Calculated properties

Task: estimate the r2SCAN result for monoclinic bismuth orthoborate (BiBO3) (#14) (at 300 K).
Answer: phononic part of the thermal conductivity for heat flow along the crystallographic a axis 2.1 W/m·K, lattice thermal conductivity along the b axis 2.1 W/m·K and lattice part of the thermal conductivity along c 2.3 W/m·K

Task: estimate the r2SCAN result for hexagonal Y3MgAlS7 (#173) (at 300 K).
Answer: phonon thermal conductivity (κph) 2.0 W/m·K, isotopically pure lattice thermal conductivity 2.0 W/m·K, κ_lat (grain size 100 nm) 1.4 W/m·K, phonon thermal diffusivity Dph 1.1 mm²/s, volumetric heat capacity at constant volume 1.77 MJ/(m³ K) and heat-capacity-weighted anharmonic linewidth (% of frequency) 1.9

Task: estimate the r2SCAN+U result for rhombohedral manganese sulfite (MnSO3) (#148) (at 600 K).
Answer: phononic part of the thermal conductivity for heat flow along the crystallographic a axis 1.4 W/m·K, lattice thermal conductivity along the b axis 1.4 W/m·K and lattice part of the thermal conductivity along c 1.6 W/m·K

Task: estimate the r2SCAN+rVV10 result for α-bismuth monobromide (#12) (at 300 K).
Answer: lattice thermal conductivity along the b axis 1.7 W/m·K

Q: What does r2SCAN give for Sm3MnAlS7 (P63) (at 600 K)?
A: The phonon thermal conductivity (κph) is 1.0 W/m·K, the isotopically pure lattice thermal conductivity is 1.1 W/m·K, the κ_lat (grain size 100 nm) is 0.87 W/m·K, the phonon thermal diffusivity Dph is 0.56 mm²/s, the volumetric heat capacity at constant volume is 1.87 MJ/(m³ K) and the heat-capacity-weighted anharmonic linewidth (% of frequency) is 5.3.

Task: estimate the r2SCAN+U result for monoclinic LuWO4 (#13) (at 600 K).
Answer: phonon thermal conductivity (κph) 3.4 W/m·K, isotopically pure lattice thermal conductivity 3.4 W/m·K, κ_lat (grain size 100 nm) 2.8 W/m·K, phonon thermal diffusivity Dph 1.1 mm²/s, volumetric heat capacity at constant volume 3.25 MJ/(m³ K) and heat-capacity-weighted anharmonic linewidth (% of frequency) 4.6

Task: estimate the r2SCAN+U result for Ba3CoSb2O9 (P-3m1) (at 600 K).
Answer: phononic part of the thermal conductivity for heat flow along the crystallographic a axis 2.6 W/m·K, lattice thermal conductivity along the b axis 2.6 W/m·K and lattice part of the thermal conductivity along c 2.3 W/m·K